DFT results

Formula & Space group & Functional & Heat capacity at 50 K and constant volume [J/(mol K)] & Heat capacity at 100 K and constant volume [J/(mol K)] & Heat capacity at 200 K and constant volume [J/(mol K)] & Heat capacity at 298 K and constant volume [J/(mol K)] & Heat capacity at 600 K and constant volume [J/(mol K)] & Heat capacity at 1000 K and constant volume [J/(mol K)] \\
\hline
Li₄Ba₃As₄ & #71 & r²SCAN & 94 & 174 & 236 & 256 & 270 & 273 \\
ZnCoTi(PO4)3 & R3c & r2SCAN+U & 45 & 119 & 229 & 295 & 389 & 425 \\